Within r²SCAN, Zr3Sb2N2 (#166) is found to have a rigidity modulus of 23 GPa and a Young's modulus of elasticity of 61 GPa.
Within r²SCAN, Mo2CoNi (Pmm2) is found to have a rigidity modulus of 87.8 GPa, a Young's modulus of elasticity of 234 GPa, a Poisson ratio (ν) of 0.34, a theoretical density of 9.95 g/cm^3, an incompressibility K of 237 GPa and a universal elastic anisotropy index of 1.7.
Within r²SCAN+U, Ta2Mn3O8 (#88) is found to have a rigidity modulus of 47 GPa and a Young's modulus of elasticity of 126 GPa.
Ga2Y (#191) was studied in r²SCAN, where its rigidity modulus equals 63.4 GPa, its Young's modulus of elasticity equals 151 GPa, its Poisson ratio (ν) equals 0.19, its theoretical density equals 6.07 g/cm^3, its incompressibility K equals 79.7 GPa and its universal elastic anisotropy index equals 0.16.
BeSiAsP (#9) was studied in r²SCAN+rVV10, where its rigidity modulus equals 70 GPa and its Young's modulus of elasticity equals 168 GPa.
Zn2BeP2 (#137) was studied in r²SCAN, where its rigidity modulus equals 46 GPa and its Young's modulus of elasticity equals 116 GPa.
Hf6Zn6O (Fd-3m) was studied in r²SCAN, where its rigidity modulus equals 67.8 GPa, its Young's modulus of elasticity equals 174 GPa, its Poisson ratio (ν) equals 0.28, its theoretical density equals 11.7 g/cm^3, its incompressibility K equals 134 GPa and its universal elastic anisotropy index equals 0.00.
Within r²SCAN, YRhF7 (P21/c) is found to have a rigidity modulus of 33.7 GPa, a Young's modulus of elasticity of 84.1 GPa, a Poisson ratio (ν) of 0.25, a theoretical density of 4.32 g/cm^3, an incompressibility K of 53.1 GPa and a universal elastic anisotropy index of 2.1.
Within r²SCAN, NiZn9Mg17O27 (#160) is found to have a rigidity modulus of 104 GPa and a Young's modulus of elasticity of 260 GPa.
PtYP (#194) was studied in r²SCAN, where its rigidity modulus equals 52.9 GPa, its Young's modulus of elasticity equals 141 GPa, its Poisson ratio (ν) equals 0.33, its theoretical density equals 9.17 g/cm^3, its incompressibility K equals 131 GPa and its universal elastic anisotropy index equals 0.21.
Within r²SCAN, Ni25Si9 (#147) is found to have a rigidity modulus of 71 GPa and a Young's modulus of elasticity of 192 GPa.
Within r²SCAN, In3Pd7 (#12) is found to have a rigidity modulus of 49 GPa and a Young's modulus of elasticity of 133 GPa.
Within r²SCAN+rVV10, SiAsS (P-1) is found to have a rigidity modulus of 13 GPa and a Young's modulus of elasticity of 34 GPa.
CdC5N4H5Cl3 (#14) was studied in r²SCAN+rVV10, where its rigidity modulus equals 7 GPa and its Young's modulus of elasticity equals 19 GPa.
SnCsBO3 (#198) was studied in r²SCAN, where its rigidity modulus equals 6.7 GPa, its Young's modulus of elasticity equals 18.3 GPa, its Poisson ratio (ν) equals 0.37, its theoretical density equals 4.06 g/cm^3, its incompressibility K equals 23.7 GPa and its universal elastic anisotropy index equals 0.50.
Within r²SCAN, KNaSnSi3As6 (C2/c) is found to have a rigidity modulus of 17 GPa and a Young's modulus of elasticity of 43 GPa.
Fe2MnLa2 (#12) was studied in r²SCAN, where its rigidity modulus equals 21.9 GPa, its Young's modulus of elasticity equals 57.2 GPa, its Poisson ratio (ν) equals 0.31, its theoretical density equals 6.59 g/cm^3, its incompressibility K equals 48.9 GPa and its universal elastic anisotropy index equals 0.72.
ZnAu5 (#65) was studied in r²SCAN, where its rigidity modulus equals 19.0 GPa, its Young's modulus of elasticity equals 54.6 GPa, its Poisson ratio (ν) equals 0.44, its theoretical density equals 17.1 g/cm^3, its incompressibility K equals 147 GPa and its universal elastic anisotropy index equals 1.3.
Mg3Cs4Br2Cl8 (#64) was studied in r²SCAN, where its rigidity modulus equals 10 GPa and its Young's modulus of elasticity equals 25 GPa.
Ru2CoBa3O9 (#63) was studied in r²SCAN+U, where its rigidity modulus equals 54.5 GPa, its Young's modulus of elasticity equals 142 GPa, its Poisson ratio (ν) equals 0.30, its theoretical density equals 6.63 g/cm^3, its incompressibility K equals 119 GPa and its universal elastic anisotropy index equals 0.27.
In3NbTi4 (#139) was studied in r²SCAN, where its rigidity modulus equals 49.1 GPa, its Young's modulus of elasticity equals 129 GPa, its Poisson ratio (ν) equals 0.32, its theoretical density equals 7.08 g/cm^3, its incompressibility K equals 117 GPa and its universal elastic anisotropy index equals 2.9.
TiZr3O (#221) was studied in r²SCAN, where its rigidity modulus equals 74 GPa and its Young's modulus of elasticity equals 190 GPa.
Bi2Ag4O5 (#52) was studied in r²SCAN, where its rigidity modulus equals 18 GPa and its Young's modulus of elasticity equals 48 GPa.
Within r²SCAN, Sr2N2S (#141) is found to have a rigidity modulus of 36 GPa and a Young's modulus of elasticity of 90 GPa.
Within r²SCAN, Nb2Cr3Ga (R-3m) is found to have a rigidity modulus of 96.2 GPa, a Young's modulus of elasticity of 252 GPa, a Poisson ratio (ν) of 0.31, a theoretical density of 8.13 g/cm^3, an incompressibility K of 221 GPa and a universal elastic anisotropy index of 0.25.
Within r²SCAN+rVV10, Al2Y2SrGe2Te3 (#160) is found to have a rigidity modulus of 21 GPa and a Young's modulus of elasticity of 53 GPa.
Pd2Fe (#71) was studied in r²SCAN, where its rigidity modulus equals 44.6 GPa, its Young's modulus of elasticity equals 123 GPa, its Poisson ratio (ν) equals 0.38, its theoretical density equals 10.5 g/cm^3, its incompressibility K equals 169 GPa and its universal elastic anisotropy index equals 7.2.
Within r²SCAN+rVV10, Sc3LiCl8 (#166) is found to have a rigidity modulus of 12.7 GPa, a Young's modulus of elasticity of 32.0 GPa, a Poisson ratio (ν) of 0.27, a theoretical density of 2.61 g/cm^3, an incompressibility K of 20.7 GPa and a universal elastic anisotropy index of 2.3.
Bi2SnMg8 (#12) was studied in r²SCAN, where its rigidity modulus equals 16.5 GPa, its Young's modulus of elasticity equals 43.5 GPa, its Poisson ratio (ν) equals 0.32, its theoretical density equals 4.58 g/cm^3, its incompressibility K equals 38.9 GPa and its universal elastic anisotropy index equals 1.2.
YScZn (Pnma) was studied in r²SCAN, where its rigidity modulus equals 39 GPa and its Young's modulus of elasticity equals 97 GPa.
Rh5Ge3 (#166) was studied in r²SCAN, where its rigidity modulus equals 65 GPa and its Young's modulus of elasticity equals 175 GPa.
GdZrSb (I4/mmm) was studied in r²SCAN+rVV10, where its rigidity modulus equals 41.7 GPa, its Young's modulus of elasticity equals 107 GPa, its Poisson ratio (ν) equals 0.29, its theoretical density equals 8.02 g/cm^3, its incompressibility K equals 84.8 GPa and its universal elastic anisotropy index equals 0.80.